Simulation summary

Crystal & Space group & Theory & Result \\
\hline
BeCuAgGeS$_{4}$ & I$\bar{4}$, tetragonal & PBEsol & unit cell volume (Z = 2) 288.5 Å³ \\
BeCdSeTe & P-4m2 & PET-OMat-S (machine-learned potential) & volume of the conventional unit cell (Z = 2) 207.3 Å³ \\
Mg$_{6}$As$_{2}$PBr$_{3}$ & R32, rhombohedral & TPSS & cell volume V (hexagonal axes, Z = 3) 930.2 Å³; volume per atom 25.84 Å³ \\
CoAl3Te & P4/nmm & r2SCAN+rVV10 & volume of the unit cell 194.7 Å³; number of formula units Z 2 \\
TiCoSn & F-43m & LAK & conventional cell volume (12 atoms) 224.6 Å³ \\
Pb$_{2}$ZnSnTe$_{4}$ & P4mm, tetragonal & PET-OMat-S (machine-learned potential) & volume of the unit cell 259.7 Å³; number of atoms in the cell 8 \\
AuCl & Cmme, orthorhombic & r2SCAN+rVV10 & unit-cell volume (8 atoms) 195.1 Å³ \\
MgMn$_{3}$Fe$_{3}$SiP$_{3}$ & P$\bar{6}$m2, hexagonal & PBE & volume of the conventional unit cell (11 atoms) 134.4 Å³; volume per atom 12.22 Å³ \\
Pb$_{2}$ZrSnO$_{6}$ & Pmm2, orthorhombic & r²SCAN & volume of the unit cell 142.4 Å³; number of formula units Z 1 \\
ZnInPTe & P3m1, trigonal & r2SCAN+rVV10 & unit cell volume 107.0 Å³; number of formula units Z 1; volume per atom 26.76 Å³ \\
Ag2Cu3 & R-3m & r2SCAN+rVV10 & cell volume (hexagonal axes, 15 atoms) 206.4 Å³ \\
Lu3As2S & P-3m1 & LDA & unit cell volume 122.2 Å³; number of formula units Z 1 \\
WCo$_{8}$ & I4/mmm, tetragonal & PET-OMat-S (machine-learned potential) & cell volume 202.2 Å³; number of atoms in the cell 18 \\
Rb$_{3}$MoN$_{3}$ & Cmcm, orthorhombic & r²SCAN & cell volume (Z = 4) 609.0 Å³; volume per atom 21.75 Å³ \\
MnTiO$_{4}$ & P2/c, monoclinic & r2SCAN+U & unit cell volume 116.5 Å³; number of atoms in the cell 12 \\
BaNiPdP$_{4}$ & I$\bar{4}$m2, tetragonal & SevenNet-l3i5 (machine-learned potential) & unit-cell volume (Z = 2) 262.7 Å³ \\
VMoB4 & R-3m & r²SCAN & volume of the conventional unit cell (hexagonal axes) 303.5 Å³; number of formula units Z 6 \\
ZnScN & P63/mmc & r²SCAN & cell volume 162.0 Å³; number of atoms in the cell 12 \\
Ca$_{3}$GeSe$_{3}$S & R3m, rhombohedral & r2SCAN+rVV10 & conventional cell volume (hexagonal axes) 594.2 Å³; number of formula units Z 3 \\
AlTaO4 & P-4m2 & PBEsol & cell volume V 58.57 Å³; number of formula units Z 1 \\
Ru$_{4}$Ni & Immm, orthorhombic & MACE-MPA-0 (machine-learned potential) & unit cell volume (Z = 2) 134.6 Å³ \\
SrLaVO4 & I4mm & PBEsol & conventional cell volume 182.9 Å³; number of formula units Z 2; volume per atom 13.07 Å³ \\
inverse spinel Mg2TiO4 & Imma & r²SCAN & unit cell volume 299.7 Å³; number of formula units Z 4 \\
Al$_{5}$P$_{3}$As$_{2}$ & I$\bar{4}$m2, tetragonal & GFN1-xTB (tight binding) & cell volume V 429.2 Å³; number of formula units Z 2; volume per atom 21.46 Å³ \\